Calculated properties

- AgGeBi (space group P3m1), on the lattice of AuGeBi: r2SCAN meta-GGA frequency of the lowest Γ-point optical mode (negative values denote imaginary frequencies) 78.77 cm-1
- Li2YScS4 (space group P2/m): r²SCAN shifted to the HSE06 gap calculated absorption edge offset above Eg 1.04 eV, threshold energy for direct absorption of 10 per micrometer 3.82 eV, direct optical absorption coefficient α at λ = 589 nm 0.00 per μm, ideal solar conversion efficiency of a 0.5 micron thick PV cell without phonon-assisted absorption 1.5 %
- Ca₂BaF₆ (space group C2/m), at 300 K: r2SCAN meta-GGA wavenumber below which vibrational modes carry 50% of the heat current 40 cm-1, wavenumber below which vibrational modes carry 90% of the heat current 232 cm-1
- PrPmO₄ (space group Cm): r2SCAN meta-GGA (remark: 4f levels left out) E above hull 3 meV per atom, ρ_calc 6.62 g/cm3